## monoclinic PbCsAsO4 (space group P2_1/m, no. 11), v(O) center, site 2e, (x, y, z) = (0.91, 0.25, 0.69), μ limit with the lowest defect E_form
r²SCAN with HSE06 band edges results
remark: further charges may be stable; From another starting structure this defect rearranged the whole cell, so a lower form exists, its energies are upper limits, and its levels may be wrong
formation energy with the Fermi level at midgap: 0.19 eV

## tetragonal Li2CN2 (space group I4/mmm, no. 139), S(N) center, in the growth regime where the defect forms most readily
r²SCAN with HSE06 band edges results
formation energy with the Fermi level at midgap: 3.92 eV

## 2H-WS2 (space group P6_3/mmc, no. 194), Fe(i) center, in the growth regime where the defect forms most readily
r²SCAN+rVV10 with HSE06 band edges results
formation energy with the Fermi level at midgap: 2.08 eV

## monoclinic Zn2MgTe3 (space group Cc, no. 9), N(Te) center, 4a site at x = 0.37, y = 0.41, z = 0.11, growth conditions giving the lowest defect formation energy
r²SCAN+rVV10 with HSE06 band edges results
formation energy with the Fermi level at midgap: 1.25 eV

## rhombohedral K2CdSe2O6 (space group R-3m, no. 166), Cd(K) center, in the growth regime where the defect forms most readily
r²SCAN with HSE06 band edges results
formation energy with the Fermi level at midgap: 1.88 eV

## monoclinic BS2 (space group P2_1/c, no. 14), v(S) center, site 4e, (x, y, z) = (0.39, 0.74, 0.78), μ limit with the lowest defect E_form
r²SCAN+rVV10 with HSE06 band edges results
formation energy with the Fermi level at midgap: 0.87 eV

## trigonal Zn4MgS5 (space group P3m1, no. 156), Zn(Mg) center, 1a site at x = 0, y = 0, z = 0.2, growth conditions giving the lowest defect formation energy
r²SCAN with HSE06 band edges results
remark: Its formation energy is below zero at every Fermi level, so either the crystal takes up this defect in bulk, or a competing phase that would limit it isn't listed
formation energy with the Fermi level at midgap: -0.11 eV

## emplectite CuBiS2, Mg(Cu) center, in the growth regime where the defect forms most readily
r²SCAN+rVV10 with HSE06 band edges results
remark: further charges may be stable
formation energy with the Fermi level at midgap: 0.62 eV

## monoclinic TlSbP2Se6 (space group P2_1, no. 4), N(Se) center, 2a site at x = 0.15, y = 0.41, z = 0.52, growth conditions giving the lowest defect formation energy
r²SCAN+rVV10 with HSE06 band edges results
remark: further charges may be stable
formation energy with the Fermi level at midgap: 1.47 eV

## monoclinic Hf4CaSr3O12 (space group Pm, no. 6), v(Sr) center, Wyckoff position 1b at (0.5, 0.5, 0.44), most favourable chemical potential limit for the defect
r²SCAN with HSE06 band edges results
formation energy with the Fermi level at midgap: 0.17 eV

## anti-Ruddlesden-Popper Ca4Sb2O, Li(Ca) center, Wyckoff position 4c at (0, 0.5, 0), growth conditions giving the defect its lowest formation energy
r²SCAN+rVV10 with HSE06 band edges results
formation energy with the Fermi level at midgap: 0.06 eV

## rhombohedral CuSr2O2Br (space group R-3m, no. 166), v(Br) center, in the growth regime where the defect forms most readily
r²SCAN with HSE06 band edges results
formation energy with the Fermi level at midgap: 1.99 eV